Calculated properties

Formula & Symmetry & System & Theory & Result \\
\hline
V3Rh3Pt2 & Immm & - & DFT-r2SCAN & DOS at E$_F$ with SOC 0.65 per eV per atom; cohesive energy including spin-orbit coupling 5.46 eV/atom \\
Tl3VSe4 & I-43m & (100) surface, ending in 2 Se over Tl3V & r2SCAN+rVV10 & outward displacement of the outermost Se atoms relative to the slab centre -0.04 Å \\